Simulation summary

When negative charge carriers (e⁻) in strontium bismuth tantalate (Aea2) is calculated with r²SCAN with spin–orbit coupling, the Seebeck coefficient S at T = 900 K and doping concentration 1e+18 cm⁻³ is -627 uV/K, the Seebeck coefficient S at T = 900 K and doping concentration 1e+19 cm⁻³ is -430 uV/K, the Seebeck coefficient S at T = 900 K and doping concentration 1e+20 cm⁻³ is -241 uV/K and the Seebeck coefficient S at T = 900 K and doping concentration 1e+21 cm⁻³ is -93 uV/K.

We ran r²SCAN+rVV10 on Nb₂OTe₄Cl₁₀ (P1̄) and found that its energy above the convex hull is 0.0 meV atom⁻¹, its E_coh per atom is 3.59 eV/atom, its mass per unit volume is 3.81 g/cc and its DFT+SOC formation energy is -1.269 eV/atom.

When MgCoF₅ (P2₁/c) is calculated with r²SCAN+U shifted to the HSE06 gap, the refractive index extrapolated to infinite wavelength is 1.53, the electronic dielectric constant is 2.35, the refractive index n (λ = 589 nm) is 1.56, the optical anisotropy Δn in the long-wavelength limit is 0.069, the refractive-index anisotropy at 589 nm is 0.080 and the Abbe number is 27.

When Nb₂O₂(Se₂O₅)(SeO₃)₂ (Pc) is calculated with r²SCAN+rVV10, the cell volume per atom is 14.1 Å³/atom.

We ran DFT-r2SCAN on a random substitutional alloy of Zr₀.₇₅Hf₀.₂₅CuSi₂ (P4/nmm) and found that its mean nearest-neighbor Zr–Cu bond distance is 3.03 Å, its mean nearest-neighbor Zr–Si bond distance is 2.79 Å, its mean nearest-neighbor Hf–Cu bond distance is 3.02 Å and its mean nearest-neighbor Hf–Si bond distance is 2.77 Å.

We ran DFT-r2SCAN on HfNi₂Zn (Fm3̄m) and found that its CIELAB lightness L* is 76, its color coordinate a* is -12, its CIELAB b* is 15 and its C*ab is 19.

When LiCr₅Se₈ (Cm) is calculated with DFT-r2SCAN, the energy above the convex hull is 25 meV atom⁻¹, the E_coh per atom is 3.69 eV/atom and the mass per unit volume is 4.82 g/cc.

When CrAu6In (P4/mmm) is calculated with DFT-r2SCAN, the normalized volume derivative of the magnetic moment, (V/M)(dM/dV) is 0.17 and the B is 131 GPa.

When Ni₂SbTe₂ (P6₃/mmc) is calculated with r²SCAN+rVV10, the u_rms of Ni along c at 298 K is 0.095 Å, the u_rms of Ni perpendicular to c at 298 K is 0.086 Å, the u_rms of Sb along c at 298 K is 0.099 Å, the u_rms of Sb perpendicular to c at 298 K is 0.076 Å, the u_rms of Te along c at 298 K is 0.094 Å and the u_rms of Te perpendicular to c at 298 K is 0.088 Å.

When Mg replacing Y (Mg_Y) in YPSe₃S (P1̄) is calculated with r²SCAN+rVV10 with HSE06 band edges (remark: further charges may be stable), the ZPL of the conduction-band-to-defect transition (initial charge state 0) is 1.29 eV, the E_rel (e⁻ capture at q = 0) is 0.54 eV, the mean phonon energy ħω for electron capture at q = 0 is 28 meV, the classical energy barrier to non-radiative electron capture by the defect in charge state 0 is 0.26 eV, the photoluminescence peak energy for radiative recombination of a conduction-band electron with the defect in charge state 0 is 0.75 eV and the PL FWHM (300 K, electron capture, initial charge 0) is 0.41 eV.

When F-43m ZnSe(110) on Pa-3 MgTe2(110) is calculated with r²SCAN+rVV10 with HSE06 band edges, the VBO (ZnSe − MgTe₂) is -0.409 eV and the CBO (ZnSe − MgTe₂) is 0.190 eV.

When sulvanite-type copper tantalum selenide(100) is calculated with r²SCAN+rVV10, the valence band maximum below the vacuum level is 4.71 eV.